Calculated properties

Crystal  Space group  Method  Net moment [μB/formula unit]
tetragonal PbMg38O39  I4/m, tetragonal  r2SCAN  0.00
tetragonal Ca4LaO5  I4/m, tetragonal  r2SCAN  0.00